Computed values

MgP2 (Cmce, no. 64) by r2SCAN => energy above hull 66 meV/atom, cohesive energy 3.30 eV/atom, density 2.54 g/cm³
dithallium telluride (P-3m1, no. 164), (0001) in-plane biaxial strain of +4.5%, no out-of-plane cell relaxation by PBEsol (remark: doubtful: two programs disagree under PBEsol) => energy relative to the unstrained cell 23.02 meV/atom